formula	space group	theory	cohesive energy with spin-orbit coupling [eV/atom]
C10H18Cl4N4O2W	C2/c	r2SCAN+rVV10	4.34